DFT results

PET-OMAD-S (machine-learned potential) predicts that La3Pt4Zn2Cd2 (space group Imm2) has a unit cell volume (Z = 2) of 468.3 Å³.
GGA-PBEsol gives ZnAlAsSe (space group R3m) a unit cell volume (hexagonal axes, 12 atoms) of 271.0 Å³ and a volume per atom of 22.58 Å³.
GGA-PBEsol predicts that V4C3O (space group R-3m) has a unit cell volume (hexagonal axes, 24 atoms) of 212.7 Å³.
r2SCAN+D3(BJ) gives trigonal Se (space group P3221) (remark: doubtful: it relaxed to a cell whose proportions differ from the given one's by over 8%) a unit cell volume (3 atoms) of 80.80 Å³ and a volume per atom of 26.93 Å³.
r2SCAN+D3(BJ)-ATM gives V$_2$W$_3$O$_{12}$ (space group #60) a unit cell volume of 1120 Å³ and a number of atoms in the cell of 68.
GGA-PBE predicts that Lu2Ru3Si5 (space group Ibam) has a unit cell volume (Z = 4) of 640.6 Å³.
PET-OMat-S (machine-learned potential) predicts that La$_2$CoAg (space group #123) has a unit cell volume (Z = 1) of 98.78 Å³ and a volume per atom of 24.69 Å³.
rVV10 gives Cu$_2$HOCl (space group #99) a unit cell volume of 68.33 Å³ and a number of atoms in the cell of 5.